First-principles data

We ran r2SCAN meta-GGA on Sr6ScGaB6O18 (R-3) and found that its per cent change in a-axis length for a unit-cell volume change of 1 per cent is 0.40 and its relative change in cell parameter c (%) for a relative volume change of 1% is 0.20. When n-type conduction in LiZnSb (lithium zinc antimonide) (F-43m) is calculated with HSE06 + SOC, the Seebeck coefficient α for a doping density of 1e+18/cm³ at 300 K is -461 uV/K, the Seebeck coefficient α for a doping density of 1e+19/cm³ at 300 K is -268 uV/K, the Seebeck coefficient α for a doping density of 1e+20/cm³ at 300 K is -115 uV/K and the Seebeck coefficient α for a doping density of 1e+21/cm³ at 300 K is -64 uV/K. We ran HSE06 hybrid DFT on the manganese rhodium iodide Mn2RhI6 (C2/m) and found that its maximum magnitude of the atomic-sphere moment μ(Mn) is 4.59 Bohr magnetons and its maximum magnitude of the atomic-sphere moment μ(Rh) is 0.70 Bohr magnetons. We ran HSE06 + SOC on AlAs0.25Sb0.75/In0.3125Al0.6875As0.1875Sb0.8125 on GaSb(110) and found that its conduction-band offset (second layer minus the first layer) is 0.038 eV, its valence-band offset (first layer minus the second layer) is -0.227 eV, its theoretical band gap of the first layer is 1.462 eV and its theoretical band gap of the second layer is 1.273 eV. We ran r2SCAN+D3(BJ) on the tantalum palladium nickel telluride TaPdNiTe3 (P21/m) and found that its V/N is 23.6 Å^3/atom. Experiment gives Ca3Si2O7 (P21/c) a refractive index of 1.644 (rankinite, at 589 nm, biaxial crystal) and a size of the birefringence of 0.009 (rankinite, single crystal, at 589 nm). We ran HSE06 hybrid DFT on Ca3Si2O7 (tricalcium disilicate) (P21/c) and found that its high-frequency relative permittivity is 2.70, its refraction index is 1.64, its refractive index anisotropy (Δn) is 0.009, its R (below E_g) is 0.059 and its optical polarizability is 13.9 Å³ per formula unit. When ZrNiBi intermetallic (F-43m) is calculated with r2SCAN meta-GGA, the Zr 4d orbital occupancy per atom is 3.2, the band center ε_4d − E_F of occupied Zr states is -3.12 eV, the Ni 3d orbital occupancy per atom is 8.9, the band center ε_3d − E_F of occupied Ni states is -3.00 eV, the Bi 6s orbital occupancy per atom is 1.6 and the band center ε_6s − E_F of occupied Bi states is -12.65 eV. We ran MACE-MPA-0 (machine-learned potential) on the barium scandium oxide Ba2ScO4 (I4/mmm) and found that its K_0 is 85 GPa. When the potassium bismuth plutonium sulfide K4BiPu3S8 (R-3m) is calculated with r2SCAN+rVV10, the Pu 5f orbital occupancy per atom is 5.3, the Pu 5f-band center vs. VBM (occupied states) is -0.60 eV, the S 3p orbital occupancy per atom is 4.8 and the S 3p-band center vs. VBM (occupied states) is -2.81 eV. We ran DFT (PBEsol) on Cd6HfO8 (Fm-3m) and found that its minimum optical phonon frequency ω_min at the Γ point (imaginary modes negative) is 52.19 cm-1. When the silver tin phosphide Ag3SnP7 (P21/m) is calculated with HSE06 + SOC, the S_undoped(600 K) with DOS scattering is -430 uV/K and the S_undoped(900 K) with DOS scattering is -260 uV/K. When a film of Ia-3 Sc2O3 (100) on F-43m BP (100) is calculated with r2SCAN+rVV10, the minimum interfacial distance is 1.33 Å and the interfacial dipole energy is -2.85 eV.